Simulation summary

r2SCAN+rVV10 run on K3CeU3S8 in No. 166 finished: minimum U–S interatomic distance = 2.78 Å, minimum Ce–S interatomic distance = 2.84 Å, minimum K–S interatomic distance = 3.20 Å
r²SCAN run on La4MgPt in No. 216 finished: minimum La–Pt interatomic distance = 2.98 Å, shortest Mg–Mg distance = 3.21 Å, minimum La–Mg interatomic distance = 3.54 Å
r²SCAN run on CaAuP in No. 194 finished: minimum Au–P interatomic distance = 2.46 Å, minimum Ca–Au interatomic distance = 3.16 Å
r2SCAN+rVV10 run on PuBr5Cl in No. 8 finished: shortest Br–Br distance = 2.61 Å, minimum Pu–Br interatomic distance = 2.64 Å, minimum Pu–Cl interatomic distance = 2.70 Å